r2SCAN gives Sc8IrAl2 (space group Immm, #71) an intraband plasma frequency of 2.37 eV, a Fermi-surface rms average of v_F of 2.43 ×10⁵ m/s, a ρ·λ of 23.0 ×10⁻¹⁶ Ω m², a lowest plasma frequency ω_p of 1.74 eV, a plasma frequency along the direction where it is highest of 2.80 eV and a product of resistivity and electron mean free path along the most favourable axis of 16.8 ×10⁻¹⁶ Ω m².

r2SCAN+rVV10 gives La8Si3Sb3 (space group C2, #5) an intraband plasma frequency of 1.86 eV, a Fermi-surface rms average of v_F of 1.98 ×10⁵ m/s, a ρ·λ of 30.8 ×10⁻¹⁶ Ω m², a lowest plasma frequency ω_p of 1.29 eV, a plasma frequency along the direction where it is highest of 2.25 eV and a product of resistivity and electron mean free path along the most favourable axis of 22.5 ×10⁻¹⁶ Ω m².

r2SCAN+U predicts that La4Co3O10 (space group Fmm2, #42) has an intraband plasma frequency of 1.69 eV, a Fermi-surface rms average of v_F of 4.76 ×10⁵ m/s, a ρ·λ of 89.3 ×10⁻¹⁶ Ω m², a lowest plasma frequency ω_p of 0.34 eV, a plasma frequency along the direction where it is highest of 2.05 eV and a product of resistivity and electron mean free path along the most favourable axis of 60.9 ×10⁻¹⁶ Ω m².

r2SCAN predicts that Ni2Pt6Au (space group C2/m) has an intraband plasma frequency of 5.72 eV, a Fermi-surface rms average of v_F of 5.40 ×10⁵ m/s, a ρ·λ of 8.88 ×10⁻¹⁶ Ω m², a lowest plasma frequency ω_p of 2.05 eV, a plasma frequency along the direction where it is highest of 7.28 eV and a product of resistivity and electron mean free path along the most favourable axis of 5.56 ×10⁻¹⁶ Ω m².

r2SCAN gives C14 ZrV2 an intraband plasma frequency of 2.89 eV, a Fermi-surface rms average of v_F of 2.19 ×10⁵ m/s, a ρ·λ of 14.6 ×10⁻¹⁶ Ω m², a lowest plasma frequency ω_p of 2.46 eV, a plasma frequency along the direction where it is highest of 3.08 eV and a product of resistivity and electron mean free path along the most favourable axis of 13.4 ×10⁻¹⁶ Ω m².

r2SCAN gives Pd14CuAs (space group Amm2, #38) an intraband plasma frequency of 3.12 eV, a Fermi-surface rms average of v_F of 2.16 ×10⁵ m/s, a ρ·λ of 12.5 ×10⁻¹⁶ Ω m², a lowest plasma frequency ω_p of 2.68 eV, a plasma frequency along the direction where it is highest of 3.34 eV and a product of resistivity and electron mean free path along the most favourable axis of 11.1 ×10⁻¹⁶ Ω m².

r2SCAN predicts that ScHfPdCu (space group F-43m, #216) has an intraband plasma frequency of 4.41 eV, a Fermi-surface rms average of v_F of 4.36 ×10⁵ m/s and a ρ·λ of 11.5 ×10⁻¹⁶ Ω m².

r2SCAN predicts that Ca4Pd3Au (space group P4/mmm, #123) has an intraband plasma frequency of 4.61 eV, a Fermi-surface rms average of v_F of 8.05 ×10⁵ m/s, a ρ·λ of 19.8 ×10⁻¹⁶ Ω m², a lowest plasma frequency ω_p of 4.59 eV, a plasma frequency along the direction where it is highest of 4.63 eV and a product of resistivity and electron mean free path along the most favourable axis of 19.4 ×10⁻¹⁶ Ω m².

r2SCAN predicts that BaRh3BAs (space group Cmcm, #63) has an intraband plasma frequency of 2.14 eV, a Fermi-surface rms average of v_F of 3.46 ×10⁵ m/s, a ρ·λ of 39.4 ×10⁻¹⁶ Ω m², a lowest plasma frequency ω_p of 1.47 eV, a plasma frequency along the direction where it is highest of 2.84 eV and a product of resistivity and electron mean free path along the most favourable axis of 24.9 ×10⁻¹⁶ Ω m².

r2SCAN predicts that YCuAu (space group Cmcm) has an intraband plasma frequency of 4.33 eV, a Fermi-surface rms average of v_F of 5.66 ×10⁵ m/s, a ρ·λ of 15.7 ×10⁻¹⁶ Ω m², a lowest plasma frequency ω_p of 3.64 eV, a plasma frequency along the direction where it is highest of 4.99 eV and a product of resistivity and electron mean free path along the most favourable axis of 12.2 ×10⁻¹⁶ Ω m².

r2SCAN predicts that Y2MgRu (space group Pnma, #62) has an intraband plasma frequency of 2.23 eV, a Fermi-surface rms average of v_F of 2.96 ×10⁵ m/s, a ρ·λ of 31.1 ×10⁻¹⁶ Ω m², a lowest plasma frequency ω_p of 1.99 eV, a plasma frequency along the direction where it is highest of 2.36 eV and a product of resistivity and electron mean free path along the most favourable axis of 27.5 ×10⁻¹⁶ Ω m².

r2SCAN gives Y4Ru2Rh (space group R-3m) an intraband plasma frequency of 3.85 eV, a Fermi-surface rms average of v_F of 4.51 ×10⁵ m/s, a ρ·λ of 15.8 ×10⁻¹⁶ Ω m², a lowest plasma frequency ω_p of 3.79 eV, a plasma frequency along the direction where it is highest of 3.96 eV and a product of resistivity and electron mean free path along the most favourable axis of 14.2 ×10⁻¹⁶ Ω m².

r2SCAN gives Sc4CoNi2Au (space group R-3m, #166) an intraband plasma frequency of 2.29 eV, a Fermi-surface rms average of v_F of 2.63 ×10⁵ m/s, a ρ·λ of 26.9 ×10⁻¹⁶ Ω m², a lowest plasma frequency ω_p of 1.59 eV, a plasma frequency along the direction where it is highest of 2.58 eV and a product of resistivity and electron mean free path along the most favourable axis of 22.0 ×10⁻¹⁶ Ω m².

r2SCAN gives Ti3MoPd (space group Cmcm, #63) an intraband plasma frequency of 3.20 eV, a Fermi-surface rms average of v_F of 2.93 ×10⁵ m/s, a ρ·λ of 15.0 ×10⁻¹⁶ Ω m², a lowest plasma frequency ω_p of 1.99 eV, a plasma frequency along the direction where it is highest of 3.74 eV and a product of resistivity and electron mean free path along the most favourable axis of 11.3 ×10⁻¹⁶ Ω m².

r2SCAN gives BaLa2MgCo (space group P4/mmm, #123) an intraband plasma frequency of 2.92 eV, a Fermi-surface rms average of v_F of 3.72 ×10⁵ m/s, a ρ·λ of 23.2 ×10⁻¹⁶ Ω m², a lowest plasma frequency ω_p of 2.91 eV, a plasma frequency along the direction where it is highest of 2.92 eV and a product of resistivity and electron mean free path along the most favourable axis of 23.0 ×10⁻¹⁶ Ω m².

r2SCAN predicts that Ba2SrIn2 (space group C2/m, #12) has an intraband plasma frequency of 2.01 eV, a Fermi-surface rms average of v_F of 3.18 ×10⁵ m/s, a ρ·λ of 41.2 ×10⁻¹⁶ Ω m², a lowest plasma frequency ω_p of 1.68 eV, a plasma frequency along the direction where it is highest of 2.50 eV and a product of resistivity and electron mean free path along the most favourable axis of 27.3 ×10⁻¹⁶ Ω m².

r2SCAN predicts that YScCuZn (space group F-43m) has an intraband plasma frequency of 4.61 eV, a Fermi-surface rms average of v_F of 4.71 ×10⁵ m/s and a ρ·λ of 11.3 ×10⁻¹⁶ Ω m².

r2SCAN gives SrCaPdAu (space group Amm2, #38) an intraband plasma frequency of 3.95 eV, a Fermi-surface rms average of v_F of 6.17 ×10⁵ m/s, a ρ·λ of 21.2 ×10⁻¹⁶ Ω m², a lowest plasma frequency ω_p of 3.33 eV, a plasma frequency along the direction where it is highest of 4.49 eV and a product of resistivity and electron mean free path along the most favourable axis of 17.6 ×10⁻¹⁶ Ω m².

r2SCAN gives Y2AuGe2 (space group C2/m, #12) an intraband plasma frequency of 2.78 eV, a Fermi-surface rms average of v_F of 3.69 ×10⁵ m/s, a ρ·λ of 27.3 ×10⁻¹⁶ Ω m², a lowest plasma frequency ω_p of 2.28 eV, a plasma frequency along the direction where it is highest of 3.32 eV and a product of resistivity and electron mean free path along the most favourable axis of 19.7 ×10⁻¹⁶ Ω m².

r2SCAN gives Mg14NiBi (space group P-6m2, #187) an intraband plasma frequency of 4.27 eV, a Fermi-surface rms average of v_F of 6.31 ×10⁵ m/s, a ρ·λ of 18.1 ×10⁻¹⁶ Ω m², a lowest plasma frequency ω_p of 4.21 eV, a plasma frequency along the direction where it is highest of 4.38 eV and a product of resistivity and electron mean free path along the most favourable axis of 17.6 ×10⁻¹⁶ Ω m².

r2SCAN gives Ag6Ga2Al (space group P-1, #2) an intraband plasma frequency of 6.82 eV, a Fermi-surface rms average of v_F of 10.8 ×10⁵ m/s, a ρ·λ of 12.0 ×10⁻¹⁶ Ω m², a lowest plasma frequency ω_p of 6.10 eV, a plasma frequency along the direction where it is highest of 7.26 eV and a product of resistivity and electron mean free path along the most favourable axis of 10.7 ×10⁻¹⁶ Ω m².

r2SCAN gives Na2US3 (space group C2/m, #12) an intraband plasma frequency of 0.39 eV, a Fermi-surface rms average of v_F of 1.10 ×10⁵ m/s, a ρ·λ of 381 ×10⁻¹⁶ Ω m², a lowest plasma frequency ω_p of 0.12 eV, a plasma frequency along the direction where it is highest of 0.48 eV and a product of resistivity and electron mean free path along the most favourable axis of 252 ×10⁻¹⁶ Ω m².

r2SCAN gives TbZnSn (space group P63/mmc, #194) an intraband plasma frequency of 2.31 eV, a Fermi-surface rms average of v_F of 5.58 ×10⁵ m/s, a ρ·λ of 53.2 ×10⁻¹⁶ Ω m², a lowest plasma frequency ω_p of 1.72 eV, a plasma frequency along the direction where it is highest of 2.56 eV and a product of resistivity and electron mean free path along the most favourable axis of 44.0 ×10⁻¹⁶ Ω m².

r2SCAN+rVV10 gives Sr2AgSb (space group Amm2, #38) an intraband plasma frequency of 0.57 eV, a Fermi-surface rms average of v_F of 1.96 ×10⁵ m/s, a ρ·λ of 326 ×10⁻¹⁶ Ω m², a lowest plasma frequency ω_p of 0.46 eV, a plasma frequency along the direction where it is highest of 0.69 eV and a product of resistivity and electron mean free path along the most favourable axis of 245 ×10⁻¹⁶ Ω m².

r2SCAN gives YNi2Si2 (space group I4/mmm, #139) an intraband plasma frequency of 5.07 eV, a Fermi-surface rms average of v_F of 4.88 ×10⁵ m/s, a ρ·λ of 10.4 ×10⁻¹⁶ Ω m², a lowest plasma frequency ω_p of 4.62 eV, a plasma frequency along the direction where it is highest of 5.86 eV and a product of resistivity and electron mean free path along the most favourable axis of 8.50 ×10⁻¹⁶ Ω m².

r2SCAN predicts that La2Pd2Si3 (space group Cmcm, #63) has an intraband plasma frequency of 2.21 eV, a Fermi-surface rms average of v_F of 2.98 ×10⁵ m/s, a ρ·λ of 33.1 ×10⁻¹⁶ Ω m², a lowest plasma frequency ω_p of 1.78 eV, a plasma frequency along the direction where it is highest of 2.67 eV and a product of resistivity and electron mean free path along the most favourable axis of 24.6 ×10⁻¹⁶ Ω m².

r2SCAN gives Ir2CuAl8 (space group Immm) an intraband plasma frequency of 3.31 eV, a Fermi-surface rms average of v_F of 5.92 ×10⁵ m/s, a ρ·λ of 28.7 ×10⁻¹⁶ Ω m², a lowest plasma frequency ω_p of 2.55 eV, a plasma frequency along the direction where it is highest of 4.43 eV and a product of resistivity and electron mean free path along the most favourable axis of 17.0 ×10⁻¹⁶ Ω m².

r2SCAN predicts that Nb3Te2 (space group P21/m, #11) has an intraband plasma frequency of 2.61 eV, a Fermi-surface rms average of v_F of 3.26 ×10⁵ m/s, a ρ·λ of 25.8 ×10⁻¹⁶ Ω m², a lowest plasma frequency ω_p of 1.96 eV, a plasma frequency along the direction where it is highest of 3.21 eV and a product of resistivity and electron mean free path along the most favourable axis of 17.5 ×10⁻¹⁶ Ω m².

r2SCAN gives ScPdIn5 (space group P4/mmm) an intraband plasma frequency of 5.26 eV, a Fermi-surface rms average of v_F of 8.11 ×10⁵ m/s, a ρ·λ of 15.1 ×10⁻¹⁶ Ω m², a lowest plasma frequency ω_p of 3.75 eV, a plasma frequency along the direction where it is highest of 5.88 eV and a product of resistivity and electron mean free path along the most favourable axis of 12.4 ×10⁻¹⁶ Ω m².

r2SCAN predicts that Th2Ga (space group I4/mcm) has an intraband plasma frequency of 3.98 eV, a Fermi-surface rms average of v_F of 4.48 ×10⁵ m/s, a ρ·λ of 14.8 ×10⁻¹⁶ Ω m², a lowest plasma frequency ω_p of 3.75 eV, a plasma frequency along the direction where it is highest of 4.41 eV and a product of resistivity and electron mean free path along the most favourable axis of 12.3 ×10⁻¹⁶ Ω m².

r2SCAN+rVV10 predicts that Cu2NbSe4 (space group P-42m) has an intraband plasma frequency of 1.71 eV, a Fermi-surface rms average of v_F of 2.18 ×10⁵ m/s, a ρ·λ of 40.0 ×10⁻¹⁶ Ω m², a lowest plasma frequency ω_p of 1.69 eV, a plasma frequency along the direction where it is highest of 1.73 eV and a product of resistivity and electron mean free path along the most favourable axis of 36.3 ×10⁻¹⁶ Ω m².

r2SCAN predicts that CaRh2Cu4 (space group I4/mmm, #139) has an intraband plasma frequency of 4.53 eV, a Fermi-surface rms average of v_F of 4.74 ×10⁵ m/s, a ρ·λ of 12.2 ×10⁻¹⁶ Ω m², a lowest plasma frequency ω_p of 4.38 eV, a plasma frequency along the direction where it is highest of 4.81 eV and a product of resistivity and electron mean free path along the most favourable axis of 10.9 ×10⁻¹⁶ Ω m².